Cd4PoSe3 (Pmm2, No. 25)
functional: r2SCAN+rVV10 shifted to the HSE06 gap
calculated energy difference ΔE (absorption onset minus band gap): 0.16 eV
absorption threshold for vertical transitions at α = 10 μm⁻¹: 2.55 eV
coefficient of direct absorption for 589 nm light: 7.2 per μm
theoretical maximum power conversion efficiency of a 0.5 μm thick solar cell from direct absorption: 17.2 %